crystal	method	remark	κ_AF(300 K) [W/m-K]	thermal diffusivity α at 300 K [mm²/s]
amorphous Se66Sb20Ge14	r2SCAN+rVV10	a learned potential made the glass; this method failed its lab check; its conductivities tend to be low	0.144	0.112